Task: estimate the r2SCAN+U result for MnMgAsO6 (space group P-31c).
Answer: one-dimensional rms displacement of Mg atoms at 298 K 0.079 Å, one-dimensional rms displacement of Mn atoms at 298 K 0.062 Å, one-dimensional rms displacement of As atoms at 298 K 0.064 Å and one-dimensional rms displacement of O atoms at 298 K 0.075 Å

Q: What does r²SCAN give for Zn2NI (space group Pnma)?
A: The one-dimensional rms displacement of Zn atoms at 298 K is 0.149 Å, the one-dimensional rms displacement of N atoms at 298 K is 0.095 Å and the one-dimensional rms displacement of I atoms at 298 K is 0.124 Å.